We ran r²SCAN on Sr₂ErReO₆ [Fm-3m, cubic] and found that its shear modulus is 66.6 GPa, its tensile modulus is 176 GPa, its Poisson's ratio ν is 0.32, its mass density is 7.46 g/cm³, its hydrostatic bulk modulus is 163 GPa and its elastic anisotropy (universal index) is 0.88.
When the (001) surface plane of α-Ta₃P is calculated with r²SCAN, the γ_surf is 2.69 J m-2.
We ran r²SCAN on Ti6Ni16Ge7 [Fm-3m] and found that its ε″ (interband, 0.5 eV) is 108, its ε″ (interband, 0.75 eV) is 68, its ε″ (interband, 1 eV) is 34, its ε″ (interband, 1.25 eV) is 28, its ε″ (interband, 1.5 eV) is 29 and its ε″ (interband, 2 eV) is 22.
When TiCu₄ZnGa₂ [P4/mmm, tetragonal] is calculated with r²SCAN, the average net Bader charge per Ti atom is 1.33 e, the average net Bader charge per Cu atom is -0.35 e, the average net Bader charge per Zn atom is 0.25 e and the average net Bader charge per Ga atom is -0.08 e.
When Ba₂Pt [R-3m, rhombohedral] is calculated with r²SCAN, the formation enthalpy is -0.73 eV/atom.
When Y₂Cu₄Ga₃Ge [P-4m2, tetragonal] is calculated with r²SCAN, the Re(ε) at 633 nm is -8.3 and the ε2 at 633 nm is 13.
We ran r2SCAN+rVV10 with HSE06 band edges on a fluorine substitutional on tellurium (FTe) in MgCd₄Te₅ [R3m, rhombohedral] (site 3a: 0 0 0.35) and found that its zero-phonon energy for hole capture at a centre of charge -1 is 0.94 eV, its Franck-Condon shift dFC for capture of a hole by a center of charge -1 is 0.51 eV, its average phonon energy for hole capture in charge state -1 is 17 meV, its classical hole capture barrier (q = -1) is 0.09 eV, its PL band maximum ħω_max for radiative capture of a VBM hole in charge state -1 is 0.43 eV and its emission bandwidth at room temperature for hole capture by a center of charge -1 is 0.39 eV.
We ran r²SCAN on CsCaAu₂As₂ [P-3m1, trigonal] and found that its shear modulus is 22 GPa and its tensile modulus is 58 GPa.